Calculated properties

InAu3Pd [No. 63] / HSE06 hybrid DFT / calculated band gap 0.00 eV